Calculated properties

| crystal | space group | case | functional | result |
|---|---|---|---|---|
| H4PdSr | Immm | +3% shear, axes [001] and [100] | PET-OMAD-S (machine-learned potential) | elastic strain energy 0.256 meV/atom; shear stress τ 0.221 GPa |
| gallium vanadate | Cmcm | - | HSE | theoretical minimum direct band gap 4.84 eV |